{"formula": "Sr2HgBi2", "sg": "Ibam", "xc": "MACE-MPA-0 (machine-learned potential)", "volume of the conventional unit cell (20 atoms) [Å³]": 735.0, "volume per atom [Å³]": 36.75}
{"formula": "TiZrO4", "sg": "C2/m, No. 12", "xc": "MACE-MPA-0 (machine-learned potential)", "conventional cell volume [Å³]": 332.6, "number of atoms in the cell": 24}
{"formula": "TiPtSF6", "sg": "C2, No. 5", "xc": "r2SCAN+U+rVV10", "unit cell volume (108 atoms) [Å³]": 1503, "volume per atom [Å³]": 13.92}
{"formula": "FeLaSr", "sg": "Cmcm, No. 63", "xc": "MACE-MPA-0 (machine-learned potential)", "volume of the conventional unit cell (12 atoms) [Å³]": 408.7}
{"formula": "Na3AsSO3·7H2O", "sg": "P2_1, No. 4", "xc": "r²SCAN", "volume of the conventional unit cell (58 atoms) [Å³]": 580.6}
{"formula": "Ag2TiMg", "sg": "Fm-3m, No. 225", "xc": "r²SCAN", "cell volume [Å³]": 280.5, "number of atoms in the cell": 16}
{"formula": "TiMgBr6", "sg": "R-3, No. 148", "xc": "r²SCAN", "unit cell volume (hexagonal axes, Z = 3) [Å³]": 655.1}
{"formula": "Cd12Hg2Au6Pd5Rh2", "sg": "Cmmm, No. 65", "xc": "r²SCAN", "cell volume (Z = 2) [Å³]": 972.0, "volume per atom [Å³]": 18.00}